Simulation summary

## trigonal Ge2MnS14Y6 (P3)
r2SCAN results
gap slope with pressure: 14.4 meV/GPa
calculated gap slope with log volume: -0.88 eV
log moment slope with log volume: 0.00
hydrostatic bulk modulus: 61.4 GPa

## monoclinic B2K2S7 (C2/c)
r2SCAN results
gap slope with pressure: 28.1 meV/GPa
calculated gap slope with log volume: -0.50 eV
calculated least direct gap slope with log volume: -0.49 eV
hydrostatic bulk modulus: 17.7 GPa

## BaSi(PO4)2 (C2/m)
r2SCAN results
gap slope with pressure: 68.0 meV/GPa
calculated gap slope with log volume: -5.28 eV
calculated least direct gap slope with log volume: -5.45 eV
hydrostatic bulk modulus: 77.6 GPa

## pyrargyrite (silver orthothioantimonite) (R3c)
r2SCAN results
gap slope with pressure: -130 meV/GPa
calculated gap slope with log volume: 3.82 eV
calculated least direct gap slope with log volume: 3.52 eV
hydrostatic bulk modulus: 29.3 GPa

## Wadsley–Roth Nb9O25V
r2SCAN results
gap slope with pressure: 20.1 meV/GPa
calculated gap slope with log volume: -3.20 eV
hydrostatic bulk modulus: 159 GPa

## triclinic C30H18O6 (P-1)
r2SCAN+rVV10 results
gap slope with pressure: -94.4 meV/GPa
calculated gap slope with log volume: 1.08 eV
calculated least direct gap slope with log volume: 1.12 eV
hydrostatic bulk modulus: 11.4 GPa

## rhombohedral Bi2MgO6Sn (R3)
r2SCAN results
gap slope with pressure: -9.9 meV/GPa
calculated gap slope with log volume: 0.88 eV
calculated least direct gap slope with log volume: 0.87 eV
hydrostatic bulk modulus: 88.9 GPa

## monoclinic Co3O16P4Sb (Pm)
r2SCAN+U results
gap slope with pressure: -15.1 meV/GPa
calculated gap slope with log volume: 0.86 eV
calculated least direct gap slope with log volume: 0.88 eV
log moment slope with log volume: 0.00
hydrostatic bulk modulus: 56.8 GPa

## orthorhombic magnesium selenate (MgSeO4) (Pnma)
r2SCAN results
gap slope with pressure: 36.8 meV/GPa
calculated gap slope with log volume: -2.29 eV
calculated least direct gap slope with log volume: -3.31 eV
hydrostatic bulk modulus: 62.1 GPa

## Gd2V2O7 (Fd-3m)
r2SCAN+U results
gap slope with pressure: -2.0 meV/GPa
calculated gap slope with log volume: 0.41 eV
calculated least direct gap slope with log volume: 0.03 eV
log moment slope with log volume: 0.10
hydrostatic bulk modulus: 208 GPa

## cubic MgS2 (Pa-3)
r2SCAN results
gap slope with pressure: 12.4 meV/GPa
calculated gap slope with log volume: -0.83 eV
calculated least direct gap slope with log volume: 1.17 eV
hydrostatic bulk modulus: 66.4 GPa

## monoclinic CsI6Ta (C2/c)
r2SCAN+rVV10 results
gap slope with pressure: -143 meV/GPa
calculated gap slope with log volume: 1.96 eV
calculated least direct gap slope with log volume: 1.91 eV
hydrostatic bulk modulus: 13.7 GPa

## CdI3 (C2)
r2SCAN+rVV10 results
gap slope with pressure: -140 meV/GPa
calculated gap slope with log volume: 1.33 eV
calculated least direct gap slope with log volume: 2.40 eV
hydrostatic bulk modulus: 9.5 GPa

## orthorhombic GeHfTe4 (Cmc21)
r2SCAN+rVV10 results
gap slope with pressure: -86.5 meV/GPa
calculated gap slope with log volume: 2.24 eV
calculated least direct gap slope with log volume: 2.78 eV
hydrostatic bulk modulus: 25.9 GPa

## monoclinic BaCaCuO3 (C2/m)
r2SCAN results
gap slope with pressure: -0.2 meV/GPa
calculated gap slope with log volume: 0.02 eV
calculated least direct gap slope with log volume: -0.07 eV
log moment slope with log volume: 0.10
hydrostatic bulk modulus: 103 GPa

## triclinic C24H16HgMn2N4S6Sb2 (P-1)
r2SCAN+rVV10 results
gap slope with pressure: -77.2 meV/GPa
calculated gap slope with log volume: 1.14 eV
calculated least direct gap slope with log volume: 1.17 eV
log moment slope with log volume: 0.04
hydrostatic bulk modulus: 14.8 GPa